Computed values

Within SevenNet-l3i5 (machine-learned potential), the neutral point defect V_Zn in ZnMgO2 (R-3m, rhombohedral) (supercell size: 28 atoms, reference: pure elements) is found to have a defect formation energy of 4.20 eV.